DFT results

Ag5PTe2S4 (space group Amm2), electron transport by r²SCAN + SOC (remark: The undoped crystal's own electrons and holes change the coefficient by 10 μV/K or more up to 10²⁰ per cm³ at 300 K, up to 10²⁰ at 600 K and up to 10²⁰ at 900 K, and the second set's often at heavier doping and lower temperature too. Those values hang on the overlap, and on giving electrons and holes the same relaxation time. r2SCAN can close a real gap. HSE06 gives these bands a gap of 0.16 eV) => Seebeck coefficient (1e+18 cm⁻³ doping, 300 K) -133 μV K⁻¹, Seebeck coefficient (1e+19 cm⁻³ doping, 300 K) -134 μV K⁻¹, Seebeck coefficient (1e+20 cm⁻³ doping, 300 K) -105 μV K⁻¹, Seebeck coefficient (1e+21 cm⁻³ doping, 300 K) 0 μV K⁻¹
TiO2(B) (space group C2/m), electron transport by HSE06 + SOC => Seebeck coefficient (1e+18 cm⁻³ doping, 300 K) -640 μV K⁻¹, Seebeck coefficient (1e+19 cm⁻³ doping, 300 K) -442 μV K⁻¹, Seebeck coefficient (1e+20 cm⁻³ doping, 300 K) -248 μV K⁻¹, Seebeck coefficient (1e+21 cm⁻³ doping, 300 K) -86 μV K⁻¹
AuAgSr2O4 (space group C2/m), holes by r²SCAN + SOC => Seebeck coefficient (1e+18 cm⁻³ doping, 300 K) 642 μV K⁻¹, Seebeck coefficient (1e+19 cm⁻³ doping, 300 K) 445 μV K⁻¹, Seebeck coefficient (1e+20 cm⁻³ doping, 300 K) 254 μV K⁻¹, Seebeck coefficient (1e+21 cm⁻³ doping, 300 K) 103 μV K⁻¹
SrSb2 (space group P2_1/m), holes by HSE06 + SOC => Seebeck coefficient (1e+18 cm⁻³ doping, 300 K) 120 μV K⁻¹, Seebeck coefficient (1e+19 cm⁻³ doping, 300 K) 135 μV K⁻¹, Seebeck coefficient (1e+20 cm⁻³ doping, 300 K) 62 μV K⁻¹, Seebeck coefficient (1e+21 cm⁻³ doping, 300 K) 22 μV K⁻¹
GaYI (space group P-3m1), electron transport by r²SCAN + SOC (remark: The undoped crystal's own electrons and holes change the coefficient by 10 μV/K or more up to 10²⁰ per cm³ at 300 K, up to 10²¹ at 600 K and up to 10²¹ at 900 K, and the second set's often at heavier doping and lower temperature too. Those values hang on the overlap, and on giving electrons and holes the same relaxation time. r2SCAN can close a real gap. HSE06 gives these bands no gap) => Seebeck coefficient (1e+18 cm⁻³ doping, 300 K) -45 μV K⁻¹, Seebeck coefficient (1e+19 cm⁻³ doping, 300 K) -45 μV K⁻¹, Seebeck coefficient (1e+20 cm⁻³ doping, 300 K) -42 μV K⁻¹, Seebeck coefficient (1e+21 cm⁻³ doping, 300 K) -24 μV K⁻¹
TiSnO3 (space group P21/m), holes by r²SCAN + SOC => Seebeck coefficient (1e+18 cm⁻³ doping, 300 K) 575 μV K⁻¹, Seebeck coefficient (1e+19 cm⁻³ doping, 300 K) 378 μV K⁻¹, Seebeck coefficient (1e+20 cm⁻³ doping, 300 K) 187 μV K⁻¹, Seebeck coefficient (1e+21 cm⁻³ doping, 300 K) 53 μV K⁻¹
SrSF (space group Cmce), holes by HSE06 + SOC => Seebeck coefficient (1e+18 cm⁻³ doping, 300 K) 547 μV K⁻¹, Seebeck coefficient (1e+19 cm⁻³ doping, 300 K) 349 μV K⁻¹, Seebeck coefficient (1e+20 cm⁻³ doping, 300 K) 154 μV K⁻¹, Seebeck coefficient (1e+21 cm⁻³ doping, 300 K) 23 μV K⁻¹
PdDySb (space group P6_3mc), electron transport by hybrid DFT (HSE06) => Seebeck coefficient (1e+18 cm⁻³ doping, 300 K) -13 μV K⁻¹, Seebeck coefficient (1e+19 cm⁻³ doping, 300 K) -15 μV K⁻¹, Seebeck coefficient (1e+20 cm⁻³ doping, 300 K) -29 μV K⁻¹, Seebeck coefficient (1e+21 cm⁻³ doping, 300 K) -46 μV K⁻¹
ScGeF7 (space group P21/m), electrons by HSE06 + SOC => Seebeck coefficient (1e+18 cm⁻³ doping, 300 K) -627 μV K⁻¹, Seebeck coefficient (1e+19 cm⁻³ doping, 300 K) -429 μV K⁻¹, Seebeck coefficient (1e+20 cm⁻³ doping, 300 K) -233 μV K⁻¹, Seebeck coefficient (1e+21 cm⁻³ doping, 300 K) -58 μV K⁻¹
Sr2CaWO6 (space group I4/m), holes by r²SCAN + SOC => Seebeck coefficient (1e+18 cm⁻³ doping, 300 K) 809 μV K⁻¹, Seebeck coefficient (1e+19 cm⁻³ doping, 300 K) 611 μV K⁻¹, Seebeck coefficient (1e+20 cm⁻³ doping, 300 K) 413 μV K⁻¹, Seebeck coefficient (1e+21 cm⁻³ doping, 300 K) 214 μV K⁻¹
BiAsTe3 (space group P2_1/m), electron transport by r²SCAN + SOC (remark: The undoped crystal's own electrons and holes change the coefficient by 10 μV/K or more up to 10¹⁸ per cm³ at 300 K, up to 10¹⁹ at 600 K and up to 10²⁰ at 900 K, and the second set's often at heavier doping and lower temperature too. Those values hang on the gap, and on giving electrons and holes the same relaxation time. r2SCAN usually makes a gap too narrow. HSE06 gives these bands a gap of 0.40 eV) => Seebeck coefficient (1e+18 cm⁻³ doping, 300 K) -486 μV K⁻¹, Seebeck coefficient (1e+19 cm⁻³ doping, 300 K) -325 μV K⁻¹, Seebeck coefficient (1e+20 cm⁻³ doping, 300 K) -138 μV K⁻¹, Seebeck coefficient (1e+21 cm⁻³ doping, 300 K) -27 μV K⁻¹
Ga2Te3 (space group Cc), holes by r²SCAN + SOC (remark: The undoped crystal's own electrons and holes change the coefficient by 10 μV/K or more up to 10¹⁸ per cm³ at 900 K, and the second set's often at heavier doping and lower temperature too. Those values hang on the gap, and on giving electrons and holes the same relaxation time. r2SCAN usually makes a gap too narrow. HSE06 gives these bands a gap of 1.15 eV) => Seebeck coefficient (1e+18 cm⁻³ doping, 300 K) 385 μV K⁻¹, Seebeck coefficient (1e+19 cm⁻³ doping, 300 K) 203 μV K⁻¹, Seebeck coefficient (1e+20 cm⁻³ doping, 300 K) 81 μV K⁻¹, Seebeck coefficient (1e+21 cm⁻³ doping, 300 K) 33 μV K⁻¹
La3WO9B (space group P6_3), holes by r²SCAN + SOC (remark: The holes are so heavy that they may hop rather than move in bands, which the calculation assumes) => Seebeck coefficient (1e+18 cm⁻³ doping, 300 K) 784 μV K⁻¹, Seebeck coefficient (1e+19 cm⁻³ doping, 300 K) 585 μV K⁻¹, Seebeck coefficient (1e+20 cm⁻³ doping, 300 K) 387 μV K⁻¹, Seebeck coefficient (1e+21 cm⁻³ doping, 300 K) 190 μV K⁻¹
SnZrO4 (space group I-4m2), holes by r²SCAN + SOC => Seebeck coefficient (1e+18 cm⁻³ doping, 300 K) 711 μV K⁻¹, Seebeck coefficient (1e+19 cm⁻³ doping, 300 K) 513 μV K⁻¹, Seebeck coefficient (1e+20 cm⁻³ doping, 300 K) 321 μV K⁻¹, Seebeck coefficient (1e+21 cm⁻³ doping, 300 K) 166 μV K⁻¹
YScO3 (space group Ibca), holes by HSE06 + SOC => Seebeck coefficient (1e+18 cm⁻³ doping, 300 K) 706 μV K⁻¹, Seebeck coefficient (1e+19 cm⁻³ doping, 300 K) 508 μV K⁻¹, Seebeck coefficient (1e+20 cm⁻³ doping, 300 K) 312 μV K⁻¹, Seebeck coefficient (1e+21 cm⁻³ doping, 300 K) 128 μV K⁻¹
KH3FPO4 (space group P2_1/c), electron transport by r²SCAN + SOC => Seebeck coefficient (1e+18 cm⁻³ doping, 300 K) -413 μV K⁻¹, Seebeck coefficient (1e+19 cm⁻³ doping, 300 K) -219 μV K⁻¹, Seebeck coefficient (1e+20 cm⁻³ doping, 300 K) -71 μV K⁻¹
Lu3AlO6 (space group R-3), electrons by HSE06 + SOC => Seebeck coefficient (1e+18 cm⁻³ doping, 300 K) -374 μV K⁻¹, Seebeck coefficient (1e+19 cm⁻³ doping, 300 K) -186 μV K⁻¹, Seebeck coefficient (1e+20 cm⁻³ doping, 300 K) -57 μV K⁻¹
Rh2O3(II)-type Ga2O3, holes by r²SCAN + SOC => Seebeck coefficient (1e+18 cm⁻³ doping, 300 K) 808 μV K⁻¹, Seebeck coefficient (1e+19 cm⁻³ doping, 300 K) 610 μV K⁻¹, Seebeck coefficient (1e+20 cm⁻³ doping, 300 K) 412 μV K⁻¹, Seebeck coefficient (1e+21 cm⁻³ doping, 300 K) 221 μV K⁻¹
CuCaN (space group P4_2/mmc), holes by r²SCAN + SOC (remark: The undoped crystal's own electrons and holes change the coefficient by 10 μV/K or more up to 10¹⁹ per cm³ at 600 K and up to 10²⁰ at 900 K, and the second set's often at heavier doping and lower temperature too. Those values, of which some even have their sign reversed, hang on the gap, and on giving electrons and holes the same relaxation time. r2SCAN usually makes a gap too narrow. HSE06 gives these bands a gap of 1.36 eV) => Seebeck coefficient (1e+18 cm⁻³ doping, 300 K) 756 μV K⁻¹, Seebeck coefficient (1e+19 cm⁻³ doping, 300 K) 558 μV K⁻¹, Seebeck coefficient (1e+20 cm⁻³ doping, 300 K) 360 μV K⁻¹, Seebeck coefficient (1e+21 cm⁻³ doping, 300 K) 171 μV K⁻¹
Sc4Au3LaO12 (space group Im-3), electron transport by r²SCAN + SOC => Seebeck coefficient (1e+18 cm⁻³ doping, 300 K) -638 μV K⁻¹, Seebeck coefficient (1e+19 cm⁻³ doping, 300 K) -440 μV K⁻¹, Seebeck coefficient (1e+20 cm⁻³ doping, 300 K) -249 μV K⁻¹, Seebeck coefficient (1e+21 cm⁻³ doping, 300 K) -92 μV K⁻¹
Pt2SeS3 (space group C2/m), holes by r²SCAN + SOC (remark: The undoped crystal's own electrons and holes change the coefficient by 10 μV/K or more up to 10¹⁹ per cm³ at 900 K, and the second set's often at heavier doping and lower temperature too. Those values, of which some even have their sign reversed, hang on the gap, and on giving electrons and holes the same relaxation time. r2SCAN usually makes a gap too narrow. HSE06 gives these bands a gap of 1.45 eV) => Seebeck coefficient (1e+18 cm⁻³ doping, 300 K) 679 μV K⁻¹, Seebeck coefficient (1e+19 cm⁻³ doping, 300 K) 481 μV K⁻¹, Seebeck coefficient (1e+20 cm⁻³ doping, 300 K) 286 μV K⁻¹, Seebeck coefficient (1e+21 cm⁻³ doping, 300 K) 100 μV K⁻¹
C5H8LiNO4 (space group P1), electron transport by r²SCAN + SOC (remark: The electrons are so heavy that they may hop rather than move in bands, which the calculation assumes) => Seebeck coefficient (1e+18 cm⁻³ doping, 300 K) -697 μV K⁻¹, Seebeck coefficient (1e+19 cm⁻³ doping, 300 K) -498 μV K⁻¹, Seebeck coefficient (1e+20 cm⁻³ doping, 300 K) -301 μV K⁻¹, Seebeck coefficient (1e+21 cm⁻³ doping, 300 K) -110 μV K⁻¹
WCu2O4 (space group P-1), electron transport by r²SCAN + SOC (remark: The undoped crystal's own electrons and holes change the coefficient by 10 μV/K or more up to 10¹⁸ per cm³ at 900 K, and the second set's often at heavier doping and lower temperature too. Those values hang on the gap, and on giving electrons and holes the same relaxation time. r2SCAN usually makes a gap too narrow. HSE06 gives these bands a gap of 2.29 eV) => Seebeck coefficient (1e+18 cm⁻³ doping, 300 K) -697 μV K⁻¹, Seebeck coefficient (1e+19 cm⁻³ doping, 300 K) -499 μV K⁻¹, Seebeck coefficient (1e+20 cm⁻³ doping, 300 K) -304 μV K⁻¹, Seebeck coefficient (1e+21 cm⁻³ doping, 300 K) -127 μV K⁻¹
alpha-FeP4, electron transport by r²SCAN + SOC (remark: The undoped crystal's own electrons and holes change the coefficient by 10 μV/K or more up to 10¹⁸ per cm³ at 900 K, and the second set's often at heavier doping and lower temperature too. Those values hang on the gap, and on giving electrons and holes the same relaxation time. r2SCAN usually makes a gap too narrow) => Seebeck coefficient (1e+18 cm⁻³ doping, 300 K) -533 μV K⁻¹, Seebeck coefficient (1e+19 cm⁻³ doping, 300 K) -338 μV K⁻¹, Seebeck coefficient (1e+20 cm⁻³ doping, 300 K) -172 μV K⁻¹
NaAlP2S6 (space group Fdd2), electrons by HSE06 + SOC => Seebeck coefficient (1e+18 cm⁻³ doping, 300 K) -523 μV K⁻¹, Seebeck coefficient (1e+19 cm⁻³ doping, 300 K) -326 μV K⁻¹, Seebeck coefficient (1e+20 cm⁻³ doping, 300 K) -143 μV K⁻¹, Seebeck coefficient (1e+21 cm⁻³ doping, 300 K) -32 μV K⁻¹
C6H12O14P2Zn (space group P-1), holes by r²SCAN + SOC (remark: The holes are so heavy that they may hop rather than move in bands, which the calculation assumes) => Seebeck coefficient (1e+18 cm⁻³ doping, 300 K) 726 μV K⁻¹, Seebeck coefficient (1e+19 cm⁻³ doping, 300 K) 528 μV K⁻¹, Seebeck coefficient (1e+20 cm⁻³ doping, 300 K) 331 μV K⁻¹, Seebeck coefficient (1e+21 cm⁻³ doping, 300 K) 144 μV K⁻¹
CaSrGe (space group Pnma), electron transport by HSE06 + SOC => Seebeck coefficient (1e+18 cm⁻³ doping, 300 K) -365 μV K⁻¹, Seebeck coefficient (1e+19 cm⁻³ doping, 300 K) -176 μV K⁻¹, Seebeck coefficient (1e+20 cm⁻³ doping, 300 K) -52 μV K⁻¹, Seebeck coefficient (1e+21 cm⁻³ doping, 300 K) -39 μV K⁻¹
NbO5P (space group Pna2_1), electron transport by HSE06 + SOC => Seebeck coefficient (1e+18 cm⁻³ doping, 300 K) -674 μV K⁻¹, Seebeck coefficient (1e+19 cm⁻³ doping, 300 K) -476 μV K⁻¹, Seebeck coefficient (1e+20 cm⁻³ doping, 300 K) -280 μV K⁻¹, Seebeck coefficient (1e+21 cm⁻³ doping, 300 K) -79 μV K⁻¹
BaIr2B2 (space group I4/mmm), electrons by r²SCAN + SOC (remark: The undoped crystal's own electrons and holes change the coefficient by 10 μV/K or more up to 10²¹ per cm³ at 300 K, up to 10²¹ at 600 K and up to 10²¹ at 900 K, and the second set's often at heavier doping and lower temperature too. Those values, of which some even have their sign reversed, hang on the overlap, and on giving electrons and holes the same relaxation time. r2SCAN can close a real gap. HSE06 gives these bands no gap) => Seebeck coefficient (1e+18 cm⁻³ doping, 300 K) 5 μV K⁻¹, Seebeck coefficient (1e+19 cm⁻³ doping, 300 K) 5 μV K⁻¹, Seebeck coefficient (1e+20 cm⁻³ doping, 300 K) 6 μV K⁻¹, Seebeck coefficient (1e+21 cm⁻³ doping, 300 K) 9 μV K⁻¹
Ba4HfO6 (space group R-3c), holes by HSE06 + SOC => Seebeck coefficient (1e+18 cm⁻³ doping, 300 K) 538 μV K⁻¹, Seebeck coefficient (1e+19 cm⁻³ doping, 300 K) 343 μV K⁻¹, Seebeck coefficient (1e+20 cm⁻³ doping, 300 K) 168 μV K⁻¹, Seebeck coefficient (1e+21 cm⁻³ doping, 300 K) 73 μV K⁻¹
In2S3 (space group Cmc2_1), electron transport by HSE06 + SOC => Seebeck coefficient (1e+18 cm⁻³ doping, 300 K) -280 μV K⁻¹, Seebeck coefficient (1e+19 cm⁻³ doping, 300 K) -111 μV K⁻¹, Seebeck coefficient (1e+20 cm⁻³ doping, 300 K) -28 μV K⁻¹
Sb2S3 (space group P21/c), electrons by HSE06 + SOC => Seebeck coefficient (1e+18 cm⁻³ doping, 300 K) -473 μV K⁻¹, Seebeck coefficient (1e+19 cm⁻³ doping, 300 K) -280 μV K⁻¹, Seebeck coefficient (1e+20 cm⁻³ doping, 300 K) -118 μV K⁻¹, Seebeck coefficient (1e+21 cm⁻³ doping, 300 K) -52 μV K⁻¹